Compound  Symmetry  System  Functional  Remark  Result
Hf<sub>3</sub>Si(111) surface  #221  film 7.3 angstroms in thickness  GGA-PBEsol  -  WF 4.21 eV
half-Heusler HfIrBi  -  -  r²SCAN  -  heat of formation -0.71 eV atom⁻¹
NiAl on a diamond (111) substrate  -  -  r2SCAN with HSE06 band edges  this method failed its lab check  n-type SBH 4.22 eV; p-type SBH 1.07 eV
TbWO<sub>4</sub>Br  #2  -  r²SCAN  -  W–O nearest-neighbor distance 1.76 angstrom; Tb–O nearest-neighbor distance 2.27 angstrom; Tb–Br nearest-neighbor distance 2.91 angstrom
CuCrTeO<sub>6</sub>  #102  -  r2SCAN+U  -  Cu-site μ<sub>spin</sub> magnitude (incl. SOC) 0.98 μB; Cr-site μ<sub>spin</sub> magnitude (incl. SOC) 2.25 μB; total spin magnetic moment with spin-orbit coupling 1.00 μB per formula unit
hexagonal zirconium(II) oxide  #189  valence-band holes  HSE06 + SOC  -  maximum power factor divided by relaxation time at 900 K with a Seebeck coefficient magnitude of at least 100 μV/K 22 ×10¹⁰ W/(m K² s)
fcc Rh (110)/cubic MgSe<sub>2</sub> (110) contact  -  -  r2SCAN+rVV10 with HSE06 band edges  this method failed a lab check: a barrier's change between two metals on one substrate  n-type SBH 1.52 eV; p-type SBH 1.15 eV
BaPdPt<sub>2</sub>Ga<sub>4</sub>  #166  -  r²SCAN  -  plasma frequency ω<sub>p</sub> 4.81 eV; rms electron group velocity at E<sub>F</sub> 8.32 ×10⁵ m/s; ρ·λ 18.8 ×10⁻¹⁶ Ω m²; lowest Drude plasma frequency 2.33 eV; maximum plasma frequency 5.66 eV; ρλ along the most favorable axis 13.9 ×10⁻¹⁶ Ω m²
MnRh<sub>5</sub>Zn<sub>6</sub>  #71  -  r²SCAN  -  G-modulus 75.4 GPa; E-modulus 198 GPa; Poisson's ratio σ 0.31; density ρ 9.89 g/cm3; hydrostatic bulk modulus 175 GPa; universal anisotropy index A^U 1.2
Al<sub>2</sub>TeSe<sub>2</sub>  #109  Se<sub>i</sub>, at the allowed chemical potentials that minimize its formation energy  r2SCAN+rVV10 with HSE06 band edges  -  E<sub>form</sub> at the VBM (q = +1) 0.81 eV; E<sub>form</sub> at the VBM (q = 0) 1.15 eV; E<sub>form</sub> at the VBM (q = -1) 3.44 eV; E<sub>form</sub> at the VBM (q = -2) 6.04 eV
Ca2LuAu7P3  I-4m2  -  SG4  -  mean density of states in a window of roughly ±0.4 eV centred on E<sub>F</sub> 0.365 states/eV per atom
Y<sub>4</sub>Pd<sub>15</sub>Sn  #123  -  r²SCAN  -  interband imaginary permittivity ε″ at 0.5 eV 42; interband imaginary permittivity ε″ at 0.75 eV 25; interband imaginary permittivity ε″ at 1 eV 16; interband imaginary permittivity ε″ at 1.25 eV 13; interband imaginary permittivity ε″ at 1.5 eV 17; interband imaginary permittivity ε″ at 2 eV 19